First-principles data

NiRh2Sb in Pmmn by r²SCAN → ΔE_hull 53 meV per atom, cohesive energy (E_coh) 4.75 eV/atom, DOS at the Fermi level 0.72 per eV per atom, bare electronic specific heat coefficient γ 6.80 mJ/(mol K²), D_calc 11.11 g cm⁻³, DFT+SOC formation energy -0.223 eV/atom
BaAg2Cs3Cl9 in P-3m1 by r²SCAN+rVV10 → ΔE_hull 82 meV per atom, cohesive energy (E_coh) 3.29 eV/atom, DOS at the Fermi level 0.32 per eV per atom, bare electronic specific heat coefficient γ 11.4 mJ/(mol K²), D_calc 3.85 g cm⁻³
Sn4CuPd3Sr2 in P-4m2 by r²SCAN → ΔE_hull 16 meV per atom, cohesive energy (E_coh) 3.93 eV/atom, DOS at the Fermi level 0.44 per eV per atom, bare electronic specific heat coefficient γ 10.4 mJ/(mol K²), D_calc 7.45 g cm⁻³, DFT+SOC formation energy -0.640 eV/atom
AgMgY in Pnma by r²SCAN → ΔE_hull 25 meV per atom, cohesive energy (E_coh) 3.16 eV/atom, DOS at the Fermi level 0.61 per eV per atom, bare electronic specific heat coefficient γ 4.29 mJ/(mol K²), D_calc 5.23 g cm⁻³